First-principles data

## cubic IrTeBr (space group F4̄3m)
r²SCAN+rVV10 results
unit cell volume (Z = 16): 1296 Å³